crystal & space group & functional & calculated absorption edge offset above E_g [eV] & photon energy at which the direct absorption coefficient reaches 10 μm⁻¹ [eV] & absorption coefficient at 589 nm from direct transitions [per μm] & theoretical maximum power conversion efficiency of a 0.5 μm thick solar cell from direct absorption [%] \\
\hline
orthorhombic molybdenum tetrafluoride (MoF₄) & Fmmm & r2SCAN+U+rVV10 shifted to the HSE06 gap & 1.35 & 3.42 & 0.00 & 2.0 \\